Q: What does r²SCAN+rVV10 give for ScTe [P-6m2]?
A: The shear elastic modulus is 46.1 GPa, the Young's modulus is 113 GPa, the Poisson's ratio ν is 0.22, the ρ is 5.66 g cm⁻³, the bulk modulus is 66.9 GPa and the universal anisotropy factor A$_{U}$ is 0.30.
Measurements on ScTe (hexagonal, P63/mmc) find a density of 5.65 g/cm³ (298 K).

Q: What does r²SCAN+rVV10 give for C$_{16}$H$_{7}$CuN$_{9}$ [P-1, No. 2]?
A: The shear elastic modulus is 6.3 GPa, the Young's modulus is 16.5 GPa, the Poisson's ratio ν is 0.31, the ρ is 1.72 g cm⁻³, the bulk modulus is 11.9 GPa and the universal anisotropy factor A$_{U}$ is 4.6.

Task: estimate the r2SCAN result for Ti2Ni2Sn [P4/mbm].
Answer: shear elastic modulus 72.3 GPa, Young's modulus 188 GPa, Poisson's ratio ν 0.30, ρ 7.48 g cm⁻³, bulk modulus 157 GPa and universal anisotropy factor A$_{U}$ 0.13

Q: What does r2SCAN give for F6 Ge1 Rh1 [P-1, No. 2]?
A: The shear elastic modulus is 26.4 GPa, the Young's modulus is 64.5 GPa, the Poisson's ratio ν is 0.22, the ρ is 4.89 g cm⁻³, the bulk modulus is 36.2 GPa and the universal anisotropy factor A$_{U}$ is 4.9.